We ran r2SCAN on Zr₈RhPd₃ (#123) and found that its Tc (μ* = 0.10) is 1.5 K and its Tc (μ* = 0.16) is 0.46 K.

When LaPdTl (P-62m) is calculated with PBEsol+SOC, the Tc (μ* = 0.10) is 1.7 K and the Tc (μ* = 0.16) is 0.62 K.

When BaRu₂P₂ (#139) is calculated with r2SCAN, the Tc (μ* = 0.10) is 0.00 K and the Tc (μ* = 0.16) is 0.00 K.

We ran PBEsol+SOC on η-AuSn₄ (#68) and found that its Tc (μ* = 0.10) is 2.8 K and its Tc (μ* = 0.16) is 1.4 K.

When Sc₂InS (#160) is calculated with r2SCAN, the Tc (μ* = 0.10) is 0.00 K and the Tc (μ* = 0.16) is 0.00 K.

When Pd2Si (P-62m) is calculated with r2SCAN, the Tc (μ* = 0.10) is 0.18 K and the Tc (μ* = 0.16) is 0.00 K.

We ran r2SCAN on CaPdCd (#62) and found that its Tc (μ* = 0.10) is 0.00 K and its Tc (μ* = 0.16) is 0.00 K.

When SrRu2Ge2 (I4/mmm) is calculated with r2SCAN, the Tc (μ* = 0.10) is 0.00 K and the Tc (μ* = 0.16) is 0.00 K.

We ran r2SCAN on ZrRhSi (#62) and found that its Tc (μ* = 0.10) is 4.1 K and its Tc (μ* = 0.16) is 1.7 K.

When NiAs-type TiAs (P63/mmc) is calculated with r2SCAN, the Tc (μ* = 0.10) is 0.25 K and the Tc (μ* = 0.16) is 0.00 K.

When C15 LaNi₂ is calculated with r2SCAN, the Tc (μ* = 0.10) is 0.17 K and the Tc (μ* = 0.16) is 0.00 K.

We ran r2SCAN on Nb3AsTe3 (P63/m) and found that its Tc (μ* = 0.10) is 0.00 K and its Tc (μ* = 0.16) is 0.00 K.

We ran r2SCAN on rock salt ScSb and found that its Tc (μ* = 0.10) is 0.00 K and its Tc (μ* = 0.16) is 0.00 K.

When Ta₂Ge (#140) is calculated with r2SCAN, the Tc (μ* = 0.10) is 4.5 K and the Tc (μ* = 0.16) is 2.3 K.

When CaRh₃B₂ (#191) is calculated with r2SCAN, the Tc (μ* = 0.10) is 0.00 K and the Tc (μ* = 0.16) is 0.00 K.

We ran r2SCAN on B11 TiAg (#129) and found that its Tc (μ* = 0.10) is 0.00 K and its Tc (μ* = 0.16) is 0.00 K.